The (010) face of SrLaMgTaO6 [Pc] was studied in r²SCAN, where its surface ionization energy equals 6.00 eV.
NaBaSbS3 [P2_1/c] was studied in r2SCAN+rVV10, where its elastic constant (C11) equals 66.2 GPa, its elastic constant (C12) equals 22.2 GPa, its elastic constant (C13) equals 18.7 GPa, its elastic constant (C22) equals 56.3 GPa, its elastic constant (C23) equals 26.2 GPa and its elastic constant (C33) equals 53.0 GPa.